Pd2PtSb (No. 123) was studied in DFT-r2SCAN, where its bare intraband plasma frequency ħω_p equals 4.79 eV, its unscreened plasma energy (minimum over polarisation directions) equals 3.95 eV, its position of the lowest plasmon resonance equals 13.83 eV, its solar energy absorption of an opaque layer equals 42 %, its luminous transmittance of a 10 nm thick film equals 13 % and its width of the energy range where the principal components of Re ε differ in sign equals 0.00 eV.